First-principles data

GdTeAt (Pmmn)
functional: r²SCAN+rVV10
magnetic moment: 0.00 μB per atom

MnSrSeO6(11-20) (P312), top layer O, then O and O
functional: r²SCAN+U
moment within spheres of topmost atoms (Mn): 2.33 μB

In2SiPo (I-42d), (110) surface
functional: r²SCAN+rVV10
surface energy: 0.59 J/m²

VLa2LiO6 (P-1)
functional: DFT (r2SCAN)
bulk modulus: 103 GPa

Zn2Y2Te (P-6m2)
functional: r²SCAN+rVV10
formation energy: -0.90 eV per atom

Al3Ni4Mn (Im-3m)
functional: DFT (r2SCAN)
shear modulus: 88 GPa
Young's modulus: 225 GPa

ZnRh4Sc3 (R-3m), hafnium on the scandium site (HfSc) (14-fold site), 1 of 12 replaced
functional: DFT (LDA)
remark: doubtful: it includes the strain energy of another functional's geometry
substitution energy: -0.16 eV

Ni7Ge3 (C2/m)
functional: DFT (r2SCAN)
nearest neighbours (Ni–Ge): 2.37 Å

Fe2NaRbCl8 (C2/m)
functional: r²SCAN+U+rVV10
field gradient Vzz (Rb): -4.17 ×10²¹ V/m²
field gradient's asymmetry (Rb): 0.76
quadrupole coupling size (Rb): 13.5 MHz
highest NQR line (Rb): 7.36 MHz
field gradient Vzz (Na): -0.28 ×10²¹ V/m²
field gradient's asymmetry (Na): 0.05

InMgSr (Pnma)
functional: DFT (r2SCAN)
bulk modulus: 34 GPa

Sn3RhCo3Ge3Te6 (R3)
functional: DFT (r2SCAN)
lattice thermal conductivity in its best direction at 300 K by the Boltzmann equation in r2SCAN: 5.28 W/(m K)

Ga3PtPd2Zr3 (P-6)
functional: DFT (r2SCAN)
volume: 17.4 Å³ per atom

Al23KO34 (Cm)
functional: hybrid DFT (HSE06)
magnetic moment: 0.00 μB per atom

Mo4WNb (Cmmm)
functional: HISS
elastic Debye temperature: 456.0 K

BaSi7P10 (P1), carbon on the phosphorus site (CP), position 1a, x/a = 0.35, y/b = 0.43, z/c = 0.25
functional: r²SCAN with HSE06 band edges
emission width at 300 K (electron capture at charge 0): 0.26 eV

TeSe3O9 (Cc)
functional: derived from diffusion Monte Carlo on cohesion (with LDA's fixed nodes) and from the RPA on formation and cohesion (on r²SCAN's orbitals)
shortfall of the RPA's cohesive energy: 0.07 eV per atom

BeLi2GeS4 (I-4)
functional: DFT (r2SCAN)
density: 2.53 g/cm³
energy above competing phases: -13 meV/atom
cohesive energy: 3.92 eV/atom

NbAg3O4 (C2/c)
functional: DFT (r2SCAN)
hole mass (at 13° from the normal to the ab plane): 1.0 m_e
hole mass (at 13° from a): 2.0 m_e
hole mass (along b): 8.9 m_e

HfSeS (P3m1)
functional: hybrid DFT (HSE06)
calculated band gap: 1.43 eV

GdCo4B4 (P42/nmc)
functional: DFT (r2SCAN)
mean Bader basin volume (Gd): 13.9 Å³
mean Bader basin volume (Co): 10.2 Å³
mean Bader basin volume (B): 8.2 Å³

Zn4Mg5Sr2 (C2/m)
functional: DFT (r2SCAN)
absorption of a small sphere in water (400 to 700 nm): 20 μm²/μm³
absorption of a small sphere in water (700 to 1350 nm): 4.5 μm²/μm³

AgAs2 (P21/c), electrons
functional: r²SCAN + SOC
remark: The undoped crystal's own electrons and holes change the coefficient by 10 μV/K or more up to 10¹⁸ per cm³ at 600 K and up to 10¹⁹ at 900 K, and the second set's often at heavier doping and lower temperature too. Those values hang on the gap, and on giving electrons and holes the same relaxation time. r2SCAN usually makes a gap too narrow. HSE06 gives these bands a gap of 0.95 eV
highest power factor over relaxation time (with a coefficient of at least 100 microvolt per K, 300 K): 20 ×10¹⁰ W/(m K² s)

In2CdCu2Se5 (C2221)
functional: DFT (r2SCAN)
volume: 25.4 Å³ per atom

ordered ScSe0.2S0.8 (Immm)
functional: DFT (r2SCAN)
states at the Fermi level per eV per atom of its element (Sc 3d): 0.92
states at the Fermi level per eV per atom of its element (Se 4p): 0.070
states at the Fermi level per eV per atom of its element (S 3p): 0.066

AgPd3Sr2 (R-3m)
functional: DFT (r2SCAN)
field gradient Vzz (Sr): -0.13 ×10²¹ V/m²
field gradient's asymmetry (Sr): 0.00
quadrupole coupling size (Sr): 0.936 MHz
highest NQR line (Sr): 0.156 MHz
field gradient Vzz (Pd): -11.6 ×10²¹ V/m²
field gradient's asymmetry (Pd): 0.26

GaNb4C3 (P63/mmc)
functional: DFT (r2SCAN)
resistivity rise at 300 K: 0.43 % per K
resistivity at 77 K: 3.6 μΩ cm
resistivity of 8nm wire along best of three axes at 300 K: 47 μΩ cm
current weighted mean free path at 300 K: 5.7 nm
Drude lifetime at 300 K: 11 fs
electronic thermal conductivity by Wiedemann Franz at 300 K: 21 W/(m K)

zinc-blende CdTe (F-43m), +1.6% [110] uniaxial strain, lateral dimensions fixed
functional: hybrid DFT (HSE06)
mean distance to the nearest neighbour: 2.853 Å
shortest distance from Te to its first shell of neighbours: 2.853 Å
longest distance from Te to its first shell of neighbours: 2.862 Å

HgAg2GeTe4(001) (I-42m)
functional: r²SCAN+D4
surface ionization energy: 5.02 eV

SbPO4 (P21/m), oxygen monovacancy (VO), Wyckoff 4f, x = 0.18, y = 0.57, z = 0.23
functional: r²SCAN+rVV10 with HSE06 band edges
remark: further charges may be stable
transition level above valence band (+2/0): 2.27 eV
transition level below conduction band (+2/0): 3.19 eV

In2Au2Pd (R-3m)
functional: DFT (r2SCAN)
electrons per atom (filled shells, In 5p): 2.2
band centre from the Fermi level (filled shells, In 5p): -4.23 eV

GaF3 (R-3c)
functional: BEEF-vdW
formation energy: -2.67 eV per atom
experimental value: formation enthalpy = -1163 kJ/mol (hexagonal)

InTl2NaI4 (P2/m)
functional: r²SCAN+rVV10
mean Bader basin volume (Na): 10.9 Å³
mean Bader basin volume (Tl): 33.7 Å³
mean Bader basin volume (In): 30.9 Å³
mean Bader basin volume (I): 51.8 Å³